Simulation summary

We ran r2SCAN, for the best-conducting or the mean polarisation on Ca9Pd (space group P-3m1) (remark: above a zero of ε1 at 0.23 eV that is too damped to count) and found that its lowest plasmon energy (best-conducting or mean polarization) is 4.17 eV.
When Li2BaTiS4 (space group I-42m) is calculated with r²SCAN, the in-plane (ab) electron effective mass is 4.2 m0 and the electron effective mass along the c axis is 1.9 m0.